First-principles data

Task: estimate the r²SCAN with spin–orbit coupling result for SnCdCu2Se2S2 in Fmm2 (remark: The undoped crystal's own electrons and holes change the coefficient by 10 μV/K or more up to 10¹⁸ per cm³ at 300 K, up to 10¹⁹ at 600 K and up to 10²⁰ at 900 K, and the second set's often at heavier doping and lower temperature too. Those values, of which some even have their sign reversed, hang on the gap, and on giving electrons and holes the same relaxation time. r2SCAN usually makes a gap too narrow. HSE06 gives these bands a gap of 0.82 eV).
Answer: intrinsic σ/τ along the a axis at 300 K 0.042 ×10¹⁸ per Ω m s, intrinsic σ/τ along the a axis at 600 K 0.60 ×10¹⁸ per Ω m s, intrinsic σ/τ along the a axis at 900 K 1.8 ×10¹⁸ per Ω m s, undoped conductivity σ along lattice vector b divided by scattering time τ at 300 K 0.043 ×10¹⁸ per Ω m s, undoped conductivity σ along lattice vector b divided by scattering time τ at 600 K 0.60 ×10¹⁸ per Ω m s and undoped conductivity σ along lattice vector b divided by scattering time τ at 900 K 1.8 ×10¹⁸ per Ω m s

Q: What does r²SCAN with spin–orbit coupling give for CdS (cadmium monosulfide) in R3m?
A: The intrinsic σ/τ along the a axis at 900 K is 0.00026 ×10¹⁸ per Ω m s and the conductivity-to-relaxation-time ratio (undoped, c direction, 900 K) is 0.00026 ×10¹⁸ per Ω m s.

Q: What does r²SCAN with spin–orbit coupling give for α-mercury(I) molybdate in C2/c?
A: The intrinsic σ/τ along the most conductive axis at 900 K is 0.00015 ×10¹⁸ per Ω m s, the electrical conductivity divided by relaxation time (undoped, second-best conducting axis, 900 K) is 0.00010 ×10¹⁸ per Ω m s and the relaxation-time-normalized conductivity at 900 K (undoped, third-highest principal value) is 5.5e-05 ×10¹⁸ per Ω m s.

Q: What does r²SCAN with spin–orbit coupling give for ordered AgIn0.5Ga0.5Se2 in I-4 (remark: The undoped crystal's own electrons and holes change the coefficient by 10 μV/K or more up to 10¹⁸ per cm³ at 600 K and up to 10¹⁹ at 900 K, and the second set's often at heavier doping and lower temperature too. Those values, of which some even have their sign reversed, hang on the gap, and on giving electrons and holes the same relaxation time. r2SCAN usually makes a gap too narrow. HSE06 gives these bands a gap of 1.15 eV)?
A: The intrinsic σ/τ along the a axis at 600 K is 0.010 ×10¹⁸ per Ω m s, the intrinsic σ/τ along the a axis at 900 K is 0.14 ×10¹⁸ per Ω m s, the conductivity-to-relaxation-time ratio (undoped, c direction, 600 K) is 0.011 ×10¹⁸ per Ω m s and the conductivity-to-relaxation-time ratio (undoped, c direction, 900 K) is 0.16 ×10¹⁸ per Ω m s.